{"compound": "AlGaCuNi", "space_group": "F-43m, no. 216", "system": "spin-orbit: if heavy", "method": "r²SCAN", "r2SCAN resistivity of a square wire of width 8 nm at room temperature, including any spin-orbit correction [μΩ-cm]": 18.3}
{"compound": "Zr3GeO", "space_group": "Cmcm, no. 63", "method": "r²SCAN", "r2SCAN resistivity of a square wire of width 8 nm at room temperature, including any spin-orbit correction [μΩ-cm]": 47.8, "electron Drude lifetime τD at room temperature from r2SCAN, with spin–orbit correction if any [fs]": 13.0, "phonon-limited resistivity at 77 K from the Ziman formula (r2SCAN, including any spin-orbit correction) [μΩ-cm]": 4.98, "ωp (r2SCAN + SOC correction, if any) [eV]": 3.01, "phonon-limited TCR at room temperature (r2SCAN, including any SOC correction) [% per K]": 0.388, "ratio of worst-direction to best-direction resistivity in r2SCAN, after any SOC correction": 3.14}
{"compound": "AlB2-type ZrB2", "method": "r²SCAN", "r2SCAN resistivity of a square wire of width 8 nm at room temperature, including any spin-orbit correction [μΩ-cm]": 29.1, "electron Drude lifetime τD at room temperature from r2SCAN, with spin–orbit correction if any [fs]": 46.1, "phonon-limited resistivity at 77 K from the Ziman formula (r2SCAN, including any spin-orbit correction) [μΩ-cm]": 0.25, "ωp (r2SCAN + SOC correction, if any) [eV]": 4.54, "phonon-limited TCR at room temperature (r2SCAN, including any SOC correction) [% per K]": 0.518, "resistivity anisotropy ρ_max/ρ_min": 1.23}
{"compound": "Cu3TiSi", "space_group": "P4/nmm, no. 129", "system": "spin-orbit: if heavy", "method": "r²SCAN", "r2SCAN resistivity of a square wire of width 8 nm at room temperature, including any spin-orbit correction [μΩ-cm]": 24.9}
{"compound": "Ni3Ge4", "space_group": "C2/m, no. 12", "method": "r²SCAN", "r2SCAN resistivity of a square wire of width 8 nm at room temperature, including any spin-orbit correction [μΩ-cm]": 25.7, "Drude scattering time τ at room temperature [fs]": 10.0, "phonon-limited resistivity at 77 K from the Ziman formula (r2SCAN, including any spin-orbit correction) [μΩ-cm]": 3.67, "unscreened plasma frequency ωp from the r²SCAN functional [eV]": 4.63, "phonon-limited TCR at room temperature (r2SCAN, including any SOC correction) [% per K]": 0.361, "ratio of worst-direction to best-direction resistivity in r2SCAN, after any SOC correction": 2.73}
{"compound": "TaTeS", "space_group": "P21/m", "method": "the Boltzmann equation for a metal (on r²SCAN's electron-phonon coupling, with PBEsol's spin-orbit correction)", "r2SCAN resistivity of a square wire of width 8 nm at room temperature, including any spin-orbit correction [μΩ-cm]": 76.3, "electron Drude lifetime τD at room temperature from r2SCAN, with spin–orbit correction if any [fs]": 5.0, "ratio of worst-direction to best-direction resistivity in r2SCAN, after any SOC correction": 16.63, "phonon-limited resistivity at room temperature along the most conductive direction (r2SCAN, with any spin-orbit correction) [μΩ-cm]": 69.43}
{"compound": "Al2TbGe2", "space_group": "P-3m1, no. 164", "method": "r²SCAN", "r2SCAN resistivity of a square wire of width 8 nm at room temperature, including any spin-orbit correction [μΩ-cm]": 23.1, "Drude scattering time τ at room temperature [fs]": 11.5, "phonon-limited resistivity at 77 K from the Ziman formula (r2SCAN, including any spin-orbit correction) [μΩ-cm]": 3.11, "unscreened plasma frequency ωp from the r²SCAN functional [eV]": 4.81, "phonon-limited TCR at room temperature (r2SCAN, including any SOC correction) [% per K]": 0.363, "ratio of worst-direction to best-direction resistivity in r2SCAN, after any SOC correction": 8.65}